Calculated properties

hexagonal Co₇Pd (#187) | r2SCAN meta-GGA | magnetic moment: 1.63 μB per atom
Hf7ZrO16 (I-4m2) | r2SCAN meta-GGA | vibrational free energy (50 K): 67 meV/atom | vibrational free energy (100 K): 65 meV/atom | vibrational free energy (200 K): 54 meV/atom | vibrational free energy (298 K): 37 meV/atom | vibrational free energy (600 K): -53 meV/atom | vibrational free energy (1000 K): -227 meV/atom